{"formula": "MnAlAsSe", "sg": "R3m, no. 160", "xc": "r2SCAN", "magnetization M [μB per atom]": 0.0}
{"formula": "TiRh3", "sg": "Pm-3m, no. 221", "xc": "r2SCAN", "magnetization M [μB per atom]": 0.0}